{"compound": "CdCu3S2Se2", "space_group": "P3m1", "method": "PBEsol", "conventional cell volume (8 atoms) [Å³]": 160.9}
{"compound": "tetragonal ZrV3O8", "space_group": "P-4m2, tetragonal", "method": "PET-OMat-S (machine-learned potential)", "conventional cell volume [Å³]": 147.1, "number of atoms in the cell": 12}
{"compound": "monoclinic Rb3Sr2Pd10Tl5", "space_group": "C2/m, monoclinic", "method": "r2SCAN", "conventional cell volume (40 atoms) [Å³]": 1079}
{"compound": "tetragonal MgCo2P2", "space_group": "I4/mmm, tetragonal", "method": "HSE06", "conventional cell volume (Z = 2) [Å³]": 122.8}
{"compound": "NiSe", "space_group": "P42/mmc", "method": "AM05", "conventional cell volume [Å³]": 73.16, "number of atoms in the cell": 4}
{"compound": "tetragonal Sc2Zn5", "space_group": "P4/mbm, tetragonal", "method": "r2SCAN+rVV10", "conventional cell volume [Å³]": 256.3, "number of atoms in the cell": 14, "volume per atom [Å³]": 18.31}
{"compound": "monoclinic W2HfS5Te", "space_group": "Cm, monoclinic", "method": "rev-vdW-DF2", "conventional cell volume (18 atoms) [Å³]": 373.4, "volume per atom [Å³]": 20.74}
{"compound": "tetragonal MoOCl3", "space_group": "P4_2/mnm, tetragonal", "method": "r2SCAN+rVV10", "conventional cell volume [Å³]": 429.8, "number of atoms in the cell": 20}
{"compound": "monoclinic BeAlSiPN2", "space_group": "Cc, monoclinic", "method": "PET-OMat-S+D3(BJ) (machine-learned potential)", "conventional cell volume [Å³]": 269.7, "number of atoms in the cell": 24}
{"compound": "orthorhombic MgSc2SnSi", "space_group": "Pmc2_1, orthorhombic", "method": "LAK", "conventional cell volume (Z = 2) [Å³]": 213.3, "volume per atom [Å³]": 21.33}
{"compound": "triclinic Cu4ZnCdGe2S4Te4", "space_group": "P1, triclinic", "method": "MACE-MPA-0 (machine-learned potential)", "conventional cell volume (16 atoms) [Å³]": 385.6}
{"compound": "triclinic MgBeCu2F8", "space_group": "P-1, triclinic", "method": "HISS", "conventional cell volume (Z = 1) [Å³]": 123.4}
{"compound": "orthorhombic Na4Ag2SbBi", "space_group": "Amm2, orthorhombic", "method": "HSE06", "conventional cell volume (Z = 2) [Å³]": 434.7}
{"compound": "B1 ZnO", "method": "LDA", "conventional cell volume (8 atoms) [Å³]": 74.31, "volume per atom [Å³]": 9.289}
{"compound": "Zr3TiN", "space_group": "C2/m", "method": "PBEsol", "conventional cell volume [Å³]": 353.5, "number of formula units Z": 4}
{"compound": "rhombohedral Li2Cd2NAs", "space_group": "R3m, rhombohedral", "method": "PBE", "conventional cell volume (hexagonal axes) [Å³]": 309.3, "number of atoms in the cell": 18, "volume per atom [Å³]": 17.18}